1. TaAg₃S₄ (#31): r2SCAN shifted to the HSE06 gap refractive index at 589 nm (along a) 2.86, refractive index at 589 nm (along b) 2.89, refractive index at 589 nm (along c) 2.99
2. AlCsP₂S₇ (#5): r2SCAN+rVV10 shifted to the HSE06 gap refractive index at 589 nm (nearly perpendicular to the ab plane) 2.16, refractive index at 589 nm (along b) 2.28, refractive index at 589 nm (at 5° from a) 2.35
3. CuNbP₂O₈ (#11): r2SCAN shifted to the HSE06 gap refractive index at 589 nm (along b) 1.74, refractive index at 589 nm (at 19° from a) 1.94, refractive index at 589 nm (at 17° from c) 1.90
4. TiCr₂LiO₆ (#1): r2SCAN+U shifted to the HSE06 gap refractive index at 589 nm (nearly perpendicular to the bc plane) 2.56, refractive index at 589 nm (at 37° from c) 3.38, refractive index at 589 nm (at 39° from b) 4.94
5. PbIF (lead fluoroiodide) (#129): r2SCAN shifted to the HSE06 gap+SOC refractive index at 589 nm (across c) 2.76, refractive index at 589 nm (along c) 2.33
6. BiCu₂O₆As (#62): r2SCAN shifted to the HSE06 gap refractive index at 589 nm (along a) 2.08, refractive index at 589 nm (along b) 2.22, refractive index at 589 nm (along c) 2.12
7. Sn₂Se₃S (#31): r2SCAN+rVV10 shifted to the HSE06 gap refractive index at 589 nm (along a) 3.44, refractive index at 589 nm (along b) 3.42, refractive index at 589 nm (along c) 3.68
8. NaK₂Sb (#194): r2SCAN+rVV10 shifted to the HSE06 gap refractive index at 589 nm (across c) 3.38, refractive index at 589 nm (along c) 3.36
9. CuLaO₃ (#57): r2SCAN shifted to the HSE06 gap refractive index at 589 nm (along a) 2.27, refractive index at 589 nm (along b) 2.47, refractive index at 589 nm (along c) 2.88
10. K₃SmP₂O₈ (#11): r2SCAN shifted to the HSE06 gap refractive index at 589 nm (at 21° from a) 1.65, refractive index at 589 nm (along b) 1.65, refractive index at 589 nm (at 22° from c) 1.66
11. TaTlO₃ (#163): r2SCAN+rVV10 shifted to the HSE06 gap refractive index at 589 nm (across c) 2.29, refractive index at 589 nm (along c) 2.24
12. PdAuF6 (P-1): r2SCAN shifted to the HSE06 gap refractive index at 589 nm (at 24° from b) 2.33, refractive index at 589 nm (at 52° from c) 2.70, refractive index at 589 nm (at 40° from c) 3.57
13. LaTeCl (#62): r2SCAN+rVV10 shifted to the HSE06 gap refractive index at 589 nm (along a) 3.08, refractive index at 589 nm (along b) 3.08, refractive index at 589 nm (along c) 2.87
14. Cs4FeSbCl12 (P4/mmm): r2SCAN+U+rVV10 shifted to the HSE06 gap refractive index at 589 nm (across c) 1.96, refractive index at 589 nm (along c) 1.98
15. Dy3NTe3 (P21/c): r2SCAN+rVV10 shifted to the HSE06 gap refractive index at 589 nm (along b) 3.21, refractive index at 589 nm (at 6° from c) 3.47, refractive index at 589 nm (nearly perpendicular to the bc plane) 3.79
16. As₂Se₃ (arsenic triselenide) (#11): r2SCAN+rVV10 shifted to the HSE06 gap refractive index at 589 nm (nearly perpendicular to the bc plane) 5.71, refractive index at 589 nm (along b) 5.57, refractive index at 589 nm (at 3° from c) 5.23 [experiment: As2Se3 (amorphous): refractive index 2.7728 (at 12000 nm)]
17. WMgLu₂O₆ (#1): r2SCAN+U shifted to the HSE06 gap refractive index at 589 nm (at 14° from b) 2.09, refractive index at 589 nm (at 16° from a) 2.19, refractive index at 589 nm (nearly perpendicular to the ab plane) 2.20
18. CuTb₃SiSe₇ (#173): r2SCAN shifted to the HSE06 gap refractive index at 589 nm (across c) 3.03, refractive index at 589 nm (along c) 2.92
19. Mn₃CsO₆ (#12): r2SCAN+U shifted to the HSE06 gap refractive index at 589 nm (nearly perpendicular to the ab plane) 1.89, refractive index at 589 nm (along b) 2.42, refractive index at 589 nm (at 4° from a) 2.55
20. PuKSe₂ (#166): r2SCAN+rVV10 shifted to the HSE06 gap refractive index at 589 nm (across c) 2.60, refractive index at 589 nm (along c) 2.19
21. TiInK₂I₆ (#1): r2SCAN+U+rVV10 shifted to the HSE06 gap refractive index at 589 nm (at 41° from a) 1.90, refractive index at 589 nm (at 36° from c) 2.20, refractive index at 589 nm (at 40° from b) 2.27
22. ErBaCsO₃ (#63): r2SCAN shifted to the HSE06 gap refractive index at 589 nm (along a) 1.87, refractive index at 589 nm (along b) 1.91, refractive index at 589 nm (along c) 1.87
23. KZnInCl4 (P21/m): r2SCAN+rVV10 shifted to the HSE06 gap refractive index at 589 nm (along b) 1.87, refractive index at 589 nm (nearly perpendicular to the bc plane) 1.88, refractive index at 589 nm (at 4° from c) 1.93
24. CsCaCrF6 (Imma): r2SCAN+U shifted to the HSE06 gap refractive index at 589 nm (along a) 1.46, refractive index at 589 nm (along b) 1.48, refractive index at 589 nm (along c) 1.47